Calculated properties

| crystal | symmetry | method | result |
|---|---|---|---|
| Bi$_2$GeTe$_4$ | R$\bar{3}$m | r2SCAN+rVV10 | closest Ge–Te contact distance 3.00 Å; closest Bi–Te contact distance 3.05 Å |
| LaMgGa | Pnma | r2SCAN | formation energy per atom -0.49 eV/atom |